First-principles data

crystal	space group	case	theory	isomeric shift of Sb referred to InSb [mm/s]	quadrupole coupling eQV_zz at the Sb site [mm/s]	antimony electric field gradient (V_zz) [×10²¹ V/m²]	EFG asymmetry parameter η at the Sb site
Sc6IrSb2	P-62m	121Sb Mössbauer spectrum	r2SCAN	1.82	0.24	-0.54	0.00